1. defect chalcopyrite HgGa2S4 (space group I-4, #82), H_i: the study of a defect (r2SCAN, against HSE06's band edges) defect formation energy at mid-gap under the most favorable growth conditions 0.69 eV
2. ordered Zr0.875Ti0.125O2 (space group P1, #1): r²SCAN clamped-ion dielectric permittivity ε(∞) 5.18, lowest Γ-point optical vibrational wavenumber 106 cm^-1, maximum phonon frequency ω_max at Γ (with NAC) 805 cm^-1, mean polar phonon frequency 188 cm^-1
3. HfO2: monoclinic HfO2 with 2 F and 1 N added, and 2 O removed, in charge state −1, structure 3e4e06: PBEsol E_rel (start = 0) -1.05 eV
4. BiPd4Te3 (space group P-6m2): r²SCAN shear modulus 24 GPa, modulus of elasticity in tension 66 GPa
5. Na-Ca-Bi compound NaCaBi (space group P6_3/mmc, #194): r2SCAN+rVV10 calculated density 5.12 g/cm3, decomposition energy ΔEd (compound minus competing phases) 11 meV/atom, cohesion energy 2.79 eV atom⁻¹, DOS at EF 0.00 per eV per atom
6. sodium barium aluminum telluride (NaBaAlTe3) (space group Cmcm, #63), non-spin-polarized: r²SCAN calculated density 4.61 g/cm3, cohesion energy 3.49 eV atom⁻¹
7. sodium tantalum oxide (Na3TaO4) (space group C2/c, #15): r²SCAN V/N 11.9 Å^3/atom
8. sodium titanium selenide (NaTiSe2) (space group R-3m, #166): r²SCAN net magnetic moment μ 0.25 Bohr magnetons per atom
9. indium iodide (InI) (space group Cmcm, #63): LDA directional harmonic mean hole mass ⟨1/mh*⟩⁻¹ 0.154 m_0
10. barium lutetium oxide (BaLu2O4) (space group Fd-3m, #227): r2SCAN+rVV10 V/N 16.6 Å^3/atom
11. yttrium indium aluminum nitride (Y2In2AlN5) (space group Imm2, #44), P = 9 GPa: HSE06@PBE theoretical direct gap Eg,dir 2.846 eV
12. L-Mg2NF: HSE06 E_form -1.87 eV atom⁻¹
13. lithium iodide (LiI) (space group P6_3/mmc, #194): HSE06 theoretical direct band gap 5.36 eV [lab value: LiI (rock salt, Fm-3m): band gap 6.1 eV (mostly low-temperature values)]
14. barite-type RbClO4: HSE06 theoretical direct band gap 7.77 eV, calculated density 2.90 g/cm3, decomposition energy ΔEd (compound minus competing phases) 58 meV/atom [lab value: density 3.01 g/cm³]
15. L12 ScAl3 (space group Pm-3m, #221): PBE V/N 17.3 Å^3/atom
16. alpha-CsPbI3 (space group Pm-3m): r2SCAN+rVV10 Pb s character of the valence band edge 25 %